First-principles data

r²SCAN+U gives ordered scheelite-type bismuth iron molybdate a conduction-band effective mass of 5.90 m₀.

r²SCAN+rVV10 gives C<sub>6</sub>H<sub>7</sub>NO<sub>6</sub>S<sub>2</sub> (space group #2) a conduction-band effective mass of 5.20 m₀.